| Formula | Symmetry | Functional | Unscreened plasma energy of the conduction electrons [eV] | Lowest of the three principal unscreened plasma energies [eV] | Energy of the lowest-lying plasmon [eV] | Negative of the ratio of the real to the imaginary part of the permittivity at 633 nm | Solar absorptance at zero transmittance [%] | Visible transmittance T_vis at a film thickness of 10 nm [%] |
|---|---|---|---|---|---|---|---|---|
| AlCo₂Mg | P4/mmm, tetragonal | r²SCAN | 3.70 | 3.43 | 16.49 | 0.09 | 44 | 23 |